Task: estimate the revPBE result for GdPt [Pnma].
Answer: unit cell volume 187.5 Å³ and number of formula units Z 4

Task: estimate the r²SCAN result for Sr4Ru2TeO12 [C2/m].
Answer: unit cell volume (38 atoms) 490.6 Å³

Task: estimate the r²SCAN result for NaBaCdAs [P4/nmm].
Answer: unit cell volume (Z = 2) 242.8 Å³

Task: estimate the r2SCAN+D3(BJ)-ATM result for LaAuAgGe2 [I-4m2].
Answer: unit cell volume (10 atoms) 206.1 Å³ and volume per atom 20.61 Å³

Q: What does PET-OMat-S (machine-learned potential) give for PtNi [P213]?
A: The unit cell volume (8 atoms) is 109.8 Å³.

Q: What does r²SCAN give for Ta8O13(SO4)8 [R-3]?
A: The unit cell volume (hexagonal axes, 183 atoms) is 2469 Å³.

Q: What does r²SCAN give for SrReOF4 [C2/c]?
A: The unit cell volume is 452.8 Å³, the number of formula units Z is 4 and the volume per atom is 16.17 Å³.

Q: What does DFT-LDA give for Na2Ti3O7 [P21/m]?
A: The unit cell volume (24 atoms) is 277.4 Å³.

Task: estimate the r2SCAN+D4 result for NbTe2 (niobium ditelluride) [P63/mmc].
Answer: unit cell volume (Z = 2) 169.6 Å³

Q: What does MACE-MPA-0 (machine-learned potential) give for PbGe9 [R3m]?
A: The unit cell volume (hexagonal axes) is 749.6 Å³, the number of formula units Z is 3 and the volume per atom is 24.99 Å³.

Task: estimate the GGA-PBE result for Lu2TaNbO8 [P2].
Answer: unit cell volume 149.8 Å³, number of atoms in the cell 12 and volume per atom 12.48 Å³

Q: What does OFR2 give for Mg2YAg3 [P4/mmm]?
A: The unit cell volume (Z = 1) is 116.3 Å³.

Task: estimate the r2SCAN+D4 result for (C4H4N2)(C2I2) [P-1].
Answer: unit cell volume (14 atoms) 217.6 Å³ and volume per atom 15.54 Å³

Q: What does GGA-PBEsol give for AgNO3 (silver(I) nitrate) [R3m]?
A: The unit cell volume (hexagonal axes, Z = 3) is 180.2 Å³ and the volume per atom is 12.01 Å³.

Task: estimate the GGA-PBEsol result for Ag2HgSnSTe3 [Cm].
Answer: unit cell volume (16 atoms) 485.4 Å³

Q: What does PET-OMat-S (machine-learned potential) give for CoPt [Pm-3m]?
A: The unit cell volume is 27.12 Å³, the number of formula units Z is 1 and the volume per atom is 13.56 Å³.